With r2SCAN, we obtain for BiSc6Se4 (Cmcm) an energy above hull (E_hull) of 45 meV atom⁻¹, an E_coh of 4.79 eV per atom, a D(E_F) of 0.71 per eV per atom, an unrenormalised electronic heat capacity coefficient of 18.5 mJ/(mol K²), a density ρ of 5.52 g/cm³ and a formation energy per atom including spin-orbit coupling of -1.461 eV per atom.

With PET-MAD, harmonic, at constant volume, on a structure that the potential relaxed and DFT didn't, we obtain for La3Si3Sb (Cmcm) a harmonic heat capacity at 298 K by a learned potential of 165.9 J/(mol K).

Calculations on Sc4Cr2MnReC2Si4 (P1) with PBEsol+DMFT yield a γ of 24.08 mJ/(mol K²).

Calculations on Ti6AlGe3 (Cmcm) with r2SCAN yield an energy above hull (E_hull) of 84 meV atom⁻¹, an E_coh of 4.94 eV per atom, a D(E_F) of 0.72 per eV per atom, an unrenormalised electronic heat capacity coefficient of 17.0 mJ/(mol K²) and a density ρ of 5.45 g/cm³.

Calculations on FeCo2In2Ga2 (Fmmm) with PBEsol+DMFT yield a γ of 26.215 mJ/(mol K²).

Calculations on Sn(SeO3)2 (Pa-3) with r2SCAN yield an isochoric molar heat capacity at 50 K of 37.8 J/(mol K), an isochoric molar heat capacity at 100 K of 80.1 J/(mol K), an isochoric molar heat capacity at 200 K of 134.1 J/(mol K), an isochoric molar heat capacity at 298 K of 166.5 J/(mol K), an isochoric molar heat capacity at 600 K of 204.3 J/(mol K) and an isochoric molar heat capacity at 1000 K of 216.9 J/(mol K).

Calculations on Sr3Au2 (R-3) with r2SCAN yield an energy above hull (E_hull) of 0.0 meV atom⁻¹, an E_coh of 3.14 eV per atom, a D(E_F) of 0.54 per eV per atom, an unrenormalised electronic heat capacity coefficient of 6.30 mJ/(mol K²), a density ρ of 6.56 g/cm³ and a formation energy per atom including spin-orbit coupling of -0.698 eV per atom.

Calculations on Ba2IrO3 (Immm) with r2SCAN, harmonic, at constant volume yield a C_V(298 K) from r2SCAN harmonic phonons of 129.6 J/(mol K).

With r2SCAN, we obtain for Mg2RhGe (P63/mmc) an energy above hull (E_hull) of 0.0 meV atom⁻¹, an E_coh of 3.71 eV per atom, a D(E_F) of 0.23 per eV per atom, an unrenormalised electronic heat capacity coefficient of 2.20 mJ/(mol K²) and a density ρ of 5.38 g/cm³.

With r2SCAN, we obtain for Nb4BC2 (Cmcm) an energy above hull (E_hull) of 53 meV atom⁻¹, an E_coh of 7.39 eV per atom, a D(E_F) of 0.34 per eV per atom, an unrenormalised electronic heat capacity coefficient of 5.67 mJ/(mol K²) and a density ρ of 7.64 g/cm³.

Calculations on Hf3Co8Ni (R3m) with r2SCAN yield an energy above hull (E_hull) of 57 meV atom⁻¹, an E_coh of 5.34 eV per atom, a D(E_F) of 0.80 per eV per atom, an unrenormalised electronic heat capacity coefficient of 22.7 mJ/(mol K²), a density ρ of 11.3 g/cm³ and a formation energy per atom including spin-orbit coupling of -0.216 eV per atom.

With r2SCAN, we obtain for Na2MnTiS4 (P2/m) a vibrational entropy S_vib at T = 50 K of 16.0 J/(mol K), a vibrational entropy S_vib at T = 100 K of 67.2 J/(mol K), a vibrational entropy S_vib at T = 200 K of 167.2 J/(mol K), a vibrational entropy S_vib at T = 298 K of 237.6 J/(mol K), a vibrational entropy S_vib at T = 600 K of 371.2 J/(mol K) and a vibrational entropy S_vib at T = 1000 K of 472.0 J/(mol K).